First-principles data

Compound; Symmetry; System; Method; Result
AcCrSbO6; Cc; -; HSE06 hybrid DFT; "calculated Eg (direct) 2.84 eV; calculated band gap with SOC 2.80 eV"
BeZnTe2; R3m; +1.2% biaxial strain in the (0001) plane; r2SCAN meta-GGA; calculated bandgap energy 2.32 eV